With PET-OMat-S (machine-learned potential), we obtain for PtLi6 (C2/m, no. 12) a conventional cell volume of 222.8 Å³ and a number of atoms in the cell of 14.
Calculations on GaAl4BN6 (Cm, no. 8) with GGA-PBE yield a conventional cell volume (24 atoms) of 240.7 Å³.
Calculations on Sc3AlSi2 (Immm, no. 71) with r²SCAN yield a conventional cell volume (Z = 2) of 225.1 Å³.
With r²SCAN, we obtain for α-Al2O3 (R-3c) a conventional cell volume (hexagonal axes) of 254.4 Å³ and a number of atoms in the cell of 30.